Simulation summary

orthorhombic In2CuCrS4 (indium copper chromium sulfide) (space group #38)
functional: DFT-PBEsol
unit cell volume: 350.4 Å³
number of atoms in the cell: 16
volume per atom: 21.90 Å³

monoclinic Bi2InS4Cl (space group #12)
functional: optB86b-vdW
unit cell volume (16 atoms): 372.6 Å³
volume per atom: 23.29 Å³

hexagonal HfZrP2 (hafnium zirconium phosphide) (space group #186)
functional: DFT (r2SCAN)
unit cell volume (8 atoms): 146.7 Å³

cubic Cd4Te3Se (space group #221)
functional: DFT-PBEsol
unit cell volume (8 atoms): 207.9 Å³

In5Mo2S4 (space group R-3m)
functional: DFT (r2SCAN)
unit cell volume (hexagonal axes, Z = 3): 744.5 Å³

trigonal IrRhCo8 intermetallic (space group #156)
functional: MACE-MPA-0 (machine-learned potential)
unit cell volume (10 atoms): 118.9 Å³

cubic Pt4Si3Ge5 (space group #215)
functional: TPSS
unit cell volume: 211.3 Å³
number of atoms in the cell: 12
volume per atom: 17.61 Å³

SrMnO3 (space group Pm-3m)
functional: r2SCAN+U
unit cell volume: 54.80 Å³
number of formula units Z: 1
volume per atom: 10.96 Å³

KLiPuCl5 (space group C2/c)
functional: r2SCAN+U
unit cell volume (32 atoms): 973.4 Å³

orthorhombic GaAl6SbAs6 (space group #44)
functional: PET-OMAD-S+D3(BJ) (machine-learned potential)
unit cell volume (Z = 2): 644.0 Å³

orthorhombic ScReAl intermetallic (space group #74)
functional: DFT (r2SCAN)
unit cell volume: 205.0 Å³
number of formula units Z: 4

LiBaP (space group P-6m2)
functional: DFT (r2SCAN)
unit cell volume: 76.32 Å³
number of formula units Z: 1

Tl2Ga2AlAs5 (space group R3m)
functional: HSEsol
unit cell volume (hexagonal axes): 750.7 Å³
number of atoms in the cell: 30

rhombohedral Hf2Nb2VC5 (hafnium niobium vanadium carbide) (space group #160)
functional: DFT-PBEsol
unit cell volume (hexagonal axes, Z = 3): 330.3 Å³
volume per atom: 11.01 Å³

triclinic Nb3S5 (niobium sulfide) (space group #1)
functional: DFT (r2SCAN)
unit cell volume (Z = 4): 589.4 Å³

Y2Cu2In (space group P4/mbm)
functional: DFT (r2SCAN)
unit cell volume: 210.8 Å³
number of formula units Z: 2
volume per atom: 21.08 Å³

tetragonal TiCuHg2 intermetallic (space group #119)
functional: DFT (r2SCAN)
unit cell volume: 139.9 Å³
number of atoms in the cell: 8
volume per atom: 17.49 Å³

monoclinic Sr2AgAl intermetallic (space group #11)
functional: DFT-PBEsol
unit cell volume (Z = 2): 252.4 Å³

orthorhombic V2CuS4 (vanadium copper sulfide) (space group #44)
functional: r2SCAN+D3(BJ)-ATM
unit cell volume (14 atoms): 250.2 Å³
volume per atom: 17.87 Å³

K3NaPu2O9 (space group P-3m1)
functional: DFT (r2SCAN)
unit cell volume (15 atoms): 228.9 Å³

cubic VCr intermetallic (space group #227)
functional: DFT (r2SCAN)
unit cell volume (16 atoms): 194.2 Å³

InGa2As2Sb (space group P3m1)
functional: DFT-PBEsol
unit cell volume: 159.1 Å³
number of atoms in the cell: 6
volume per atom: 26.52 Å³

rhombohedral Hf4Zn2C3 (hafnium zinc carbide) (space group #166)
functional: DFT-PBEsol
unit cell volume (hexagonal axes, 27 atoms): 383.4 Å³
volume per atom: 14.20 Å³

rhombohedral CrZrSe3 (chromium zirconium selenide) (space group #148)
functional: DFT (r2SCAN)
unit cell volume (hexagonal axes, 30 atoms): 678.9 Å³
volume per atom: 22.63 Å³

orthorhombic NdMn2 intermetallic (space group #40)
functional: DFT (r2SCAN)
unit cell volume: 512.9 Å³
number of formula units Z: 8

orthorhombic MnNiPtCu intermetallic (space group #47)
functional: DFT-PBE
unit cell volume: 52.20 Å³
number of formula units Z: 1

monoclinic KLiH2O2 (space group #6)
functional: DFT-PBEsol
unit cell volume (6 atoms): 74.85 Å³

monoclinic AsSI (space group #11)
functional: r2SCAN+D4
unit cell volume: 178.2 Å³
number of formula units Z: 2

monoclinic SiSn (space group #13)
functional: PET-OMAD-S (machine-learned potential)
unit cell volume: 84.10 Å³
number of atoms in the cell: 4

cubic CeAu2In intermetallic (space group #225)
functional: DFT (r2SCAN)
unit cell volume (16 atoms): 360.5 Å³

tetragonal LaMnNP (space group #129)
functional: MACE-MPA-0 (machine-learned potential)
unit cell volume (8 atoms): 117.4 Å³

monoclinic Pt2GeSi (space group #11)
functional: DFT-PBEsol
unit cell volume: 124.7 Å³
number of atoms in the cell: 8